First-principles data

## (NH4)2Mn(H2P2O7)2·2H2O (P-1)
HSE06 hybrid DFT results
calculated smallest direct gap: 5.23 eV

## CaPb2Te3 (Immm)
HSE06 hybrid DFT results
calculated electronic band gap: 1.64 eV